DFT results

According to r2SCAN+rVV10, Pd2Br5Cl (Amm2) has a net magnetization of 0.25 μB per atom.

At the r2SCAN level, orthorhombic TiMnFe (Imma) shows a net magnetization of 1.06 μB per atom.

At the r2SCAN level, cubic Ta2CrCo20B6 (Fm-3m) (remark: the magnetic order is undecided) shows a net magnetization of 0.62 μB per atom.

At the r2SCAN+U level, monoclinic CaCu3(P2O7)2 (P2_1/c) shows a net magnetization of 0.05 μB per atom.

At the r2SCAN level, cubic HfCo4Ir (F-43m) shows a net magnetization of 1.20 μB per atom.

According to HSE06, orthorhombic Mg2GaPN4 (Pmn2_1) has a net magnetization of 0.00 μB per atom.

At the r2SCAN+U level, monoclinic Sr2FePdO6 (P2_1/c) shows a net magnetization of 0.00 μB per atom.

At the r2SCAN+U level, orthorhombic Co3MnO4 (Pmn2_1) (remark: the magnetic order is undecided) shows a net magnetization of 0.00 μB per atom.

At the r2SCAN level, triclinic CuCd2(PO4)2 (P-1) shows a net magnetization of 0.00 μB per atom.

At the r2SCAN level, Zr5Ti2In5 (C2/m) shows a net magnetization of 0.00 μB per atom.

According to r2SCAN, Pd8GaGe2 (C2/m) has a net magnetization of 0.00 μB per atom.

At the r2SCAN level, TiPdPb (I-4c2) shows a net magnetization of 0.00 μB per atom.

According to r2SCAN, rhombohedral Zr8C5 (R-3m) has a net magnetization of 0.00 μB per atom.

At the r2SCAN+rVV10 level, K2AgU2Se6 (C2/m) shows a net magnetization of 0.27 μB per atom.

According to r2SCAN+U, monoclinic Cu3CrF8 (C2) has a net magnetization of 0.00 μB per atom.

At the r2SCAN level, ZrCo4Sn6 (I-42m) shows a net magnetization of 0.09 μB per atom.

According to PBEsol, V3Se4 (P-1) (+1.5% uniaxial strain along [001], other dimensions held) has a net magnetization of 0.00 μB per atom.

At the r2SCAN level, monoclinic K2FeCrV2O9 (P2_1/m) (remark: the magnetic order is undecided) shows a net magnetization of 0.20 μB per atom.

At the HSE06+D3 level, Sb3AsTe6 (P21/m) shows a net magnetization of 0.00 μB per atom.

According to r2SCAN, tetragonal Sr3AgO4 (P4/mmm) has a net magnetization of 0.00 μB per atom.

According to r2SCAN+U, tetragonal Sr3Fe2O5Cl2 (I4/mmm) has a net magnetization of 0.00 μB per atom.

According to r2SCAN, orthorhombic K3Cu2O4 (Cmcm) has a net magnetization of 0.00 μB per atom.

At the mBEEF level, tetragonal La2FeIr4Sn3 (P-4m2) (on the lattice of La2FeIr4Ge3) shows a net magnetization of 0.25 μB per atom.

At the r2SCAN level, Zn3CoS4 (P-43m) shows a net magnetization of 0.00 μB per atom.

According to r2SCAN, tetragonal Ti2Nb (I4/mmm) has a net magnetization of 0.00 μB per atom.

According to r2SCAN, rhombohedral GdCuO3 (R-3c) has a net magnetization of 0.00 μB per atom.

At the r2SCAN+rVV10 level, monoclinic BiSc2Se5 (C2/m) shows a net magnetization of 0.00 μB per atom.

At the AM05 level, HfZrMn4 (F-43m) (+1% uniaxial strain along [110], other dimensions held) shows a net magnetization of 0.47 μB per atom.

At the r2SCAN level, tetragonal V6MnFe (I4/mmm) shows a net magnetization of 0.00 μB per atom.

At the PBEsol+SOC level, tetragonal FeCo2Al4 (I4/mmm) shows a net magnetization of 0.03 μB per atom.

At the r2SCAN+U level, Li4Co3Ti3Nb2O16 (Cm) (remark: the magnetic order is undecided) shows a net magnetization of 0.11 μB per atom.

According to r2SCAN, the (110) surface of ScHfIrCo (F-43m) (6.7 Å film) has a net magnetization of 0.15 μB per atom.